formula  symmetry  system  measured  functional  B0 [GPa]
CuRh2Ge  Fm-3m  -  -  hybrid DFT (HSE06)  227
TlAs2O6  P-31m  -  -  DFT (r2SCAN)  99
monoclinic Nb6C5  -  NSP calculation  -  DFT (r2SCAN)  248
NaIn3As2Se2  P-4m2  -  -  PET-MAD-S 1.6 (machine-learned potential)  40
Zn15Cr  P-6m2  -  -  DFT (r2SCAN)  94
Ca2BaGe4  Immm  -  -  DFT (r2SCAN)  46
Mo2NaK3O8  P-3m1  -  -  DFT (r2SCAN)  32
iron(II) aluminate  Fd-3m  -  bulk modulus = 211 GPa  r²SCAN+U  206